Task: estimate the rev-vdW-DF2 result for MgCdO₂ in R3̄m, No. 166.
Answer: unit cell volume (hexagonal axes) 136.5 Å³ and number of formula units Z 3

Task: estimate the PBEsol result for MgNb₂Be₂Ge₂ in Immm, No. 71.
Answer: conventional cell volume 206.9 Å³ and number of formula units Z 2

Q: What does optB88-vdW give for AlNbO4 in F-43m?
A: The volume of the unit cell (24 atoms) is 586.4 Å³.

Task: estimate the HSE06 result for Sr2Ca(BO3)2 in C2/c.
Answer: unit cell volume 575.1 Å³ and number of atoms in the cell 44

Q: What does r2SCAN give for Sc6Ru5Sn in Immm?
A: The volume of the conventional unit cell (Z = 2) is 411.6 Å³.

Task: estimate the PBEsol result for Sr₂MoWO₆ in P1̄, No. 2.
Answer: volume of the unit cell 124.1 Å³ and number of formula units Z 1

Task: estimate the PBEsol result for HfTi₂Pt₄P₄ in I4̄2m, No. 121.
Answer: unit-cell volume (Z = 2) 391.6 Å³

Q: What does r²SCAN+rVV10 give for In₅BiSe in P3̄m1, No. 164?
A: The unit cell volume is 408.5 Å³ and the number of atoms in the cell is 14.

Q: What does PET-OMat-S (machine-learned potential) give for CuCd₂GaTe₄ in Pmn2₁, No. 31?
A: The conventional cell volume is 512.6 Å³ and the number of formula units Z is 2.

Task: estimate the r2SCAN result for Cs₄MgBi₂ in R3̄m, No. 166.
Answer: unit-cell volume (hexagonal axes) 1252 Å³ and number of atoms in the cell 21

Q: What does r2SCAN give for Ba₂MgPd₂ in C2/m, No. 12?
A: The conventional cell volume (Z = 4) is 584.6 Å³ and the volume per atom is 29.23 Å³.

Task: estimate the HSE06+D3 result for full-Heusler Ni2HfSn in Fm-3m.
Answer: volume of the unit cell (Z = 4) 231.5 Å³ and volume per atom 14.47 Å³

Task: estimate the revPBE+D3 result for trigonal SbI₃.
Answer: cell volume V (hexagonal axes, Z = 6) 942.2 Å³

Q: What does r2SCAN give for YCuGe₂ in P2₁/m, No. 11?
A: The unit cell volume (Z = 2) is 147.9 Å³.

Q: What does HSE06 give for In3AlN3As in Cm?
A: The unit cell volume is 264.2 Å³ and the number of formula units Z is 2.

Task: estimate the r2SCAN result for CsSbN₂ in Fd3̄m, No. 227.
Answer: unit-cell volume 704.2 Å³, number of formula units Z 8 and volume per atom 22.01 Å³

Task: estimate the r2SCAN result for Sr₂Rh₃Mg in R3̄m, No. 166.
Answer: volume of the conventional unit cell (hexagonal axes, Z = 3) 360.9 Å³

Q: What does PET-OMAD-S (machine-learned potential) give for CSn₄ in I4₁/amd, No. 141?
A: The unit-cell volume is 520.6 Å³ and the number of formula units Z is 4.

Q: What does r²SCAN+rVV10 give for C₄H₅N₃I₂ in P1̄, No. 2?
A: The volume of the conventional unit cell (Z = 2) is 387.0 Å³.

Q: What does r²SCAN+rVV10 give for CsCmTe₄ in P4/nbm, No. 125?
A: The conventional cell volume (12 atoms) is 450.2 Å³.

Q: What does GFN1-xTB (tight binding) give for Sn₃Ge₅ in Cm, No. 8?
A: The cell volume is 434.9 Å³ and the number of formula units Z is 2.

Task: estimate the PBE+D3(BJ) result for InGaSeTe in R3m, No. 160.
Answer: volume of the conventional unit cell (hexagonal axes) 355.5 Å³, number of formula units Z 3 and volume per atom 29.63 Å³

Task: estimate the HSE06 result for PtSe₂ in Fd3̄m, No. 227.
Answer: volume of the conventional unit cell 1142 Å³, number of formula units Z 16 and volume per atom 23.79 Å³

Q: What does r²SCAN+U give for Bi4Ni2O9 in P21/c?
A: The unit-cell volume (60 atoms) is 773.4 Å³.